NaBr (100)/In4Se3 (010) by r2SCAN+rVV10 with HSE06 band edges -> Ev(NaBr) - Ev(In4Se3) -2.44 eV, Ec(NaBr) - Ec(In4Se3) 2.27 eV